Computed values

Re₃N in P6̄m2, No. 187
functional: HSE
unit-cell volume: 48.16 Å³
number of formula units Z: 1
volume per atom: 12.04 Å³

ScTi2VO6 in R3
functional: SevenNet-l3i5 (machine-learned potential)
conventional cell volume (hexagonal axes): 331.8 Å³
number of atoms in the cell: 30

CrAgSeTe in R3m, No. 160
functional: DFT-LDA
unit-cell volume (hexagonal axes): 263.9 Å³
number of formula units Z: 3

ScTi4Tl5 in P4/mmm
functional: PET-OMat-S (machine-learned potential)
unit cell volume: 207.6 Å³
number of atoms in the cell: 10

Ru₂CrLi in Fm3̄m, No. 225
functional: GGA-PBE
cell volume (Z = 4): 197.5 Å³

tetragonal lead titanate
functional: rMS-RPBEl
volume of the unit cell (Z = 1): 70.14 Å³

LiMoCl4 in P2/m
functional: r²SCAN+rVV10
unit cell volume (6 atoms): 128.9 Å³

NiAg₂O₂ in C2/m, No. 12
functional: r²SCAN
volume of the conventional unit cell (Z = 2): 119.4 Å³